Crystal & Symmetry & Theory & Result \\
\hline
PaPtP & No. 187 & DFT (PBEsol) & cell volume (3 atoms) 55.35 Å³; volume per atom 18.45 Å³ \\
MnFePd$_6$ & No. 225 & DFT (PBEsol) & unit cell volume (Z = 4) 454.0 Å³; volume per atom 14.19 Å³ \\
CaLi2SiSTe3 & Cm & AM05 & unit-cell volume (16 atoms) 413.8 Å³ \\
ordered MgIn$_2$Sb$_{0.5}$As$_{0.5}$ & No. 9 & DFT (PBEsol) & volume of the unit cell (32 atoms) 785.9 Å³; volume per atom 24.56 Å³ \\
Cu2TiAl & Fm-3m & revTPSS & unit cell volume (16 atoms) 211.8 Å³ \\
MgLaAgP2 & Cm & DFT-LDA & unit-cell volume 211.1 Å³; number of formula units Z 2 \\
TaSbS$_5$ & No. 107 & DFT (PBE) & unit cell volume 502.1 Å³; number of formula units Z 2; volume per atom 35.86 Å³ \\
NaCuSe & No. 129 & DFT (PBE) & conventional cell volume (Z = 2) 115.9 Å³ \\
vanadium aluminum carbide MAX phase & No. 194 & r2SCAN meta-GGA & volume of the conventional unit cell 94.62 Å³; number of atoms in the cell 8; volume per atom 11.83 Å³ \\
In5AlP6 & P3m1 & HISS & conventional cell volume 292.2 Å³; number of formula units Z 1 \\
Zr$_3$ZnAl$_2$ & No. 123 & r2SCAN meta-GGA & unit cell volume 113.5 Å³; number of formula units Z 1 \\
Zn$_3$TeS$_2$ & No. 9 & r2SCAN meta-GGA & unit cell volume (Z = 4) 534.7 Å³ \\